Calculated properties

## tetragonal Ba2RuRhGe2 (barium ruthenium rhodium germanide) (P-4m2), -0.5% uniaxial strain along [100]
PBEsol+DMFT results
electronic specific heat coefficient: 8.640 mJ/(mol K²)

## trigonal Al3VC2P2 (P-3m1)
PBEsol+DMFT results
electronic specific heat coefficient: 8.912 mJ/(mol K²)

## cubic Ru3Ge (ruthenium germanide) (Fm-3m), on the lattice of Co3Ge
PBEsol+DMFT results
electronic specific heat coefficient: 16.980 mJ/(mol K²)

## tetragonal intermetallic Ni3Pt4Cu (P4/mmm)
PBEsol+DMFT results
electronic specific heat coefficient: 52.360 mJ/(mol K²)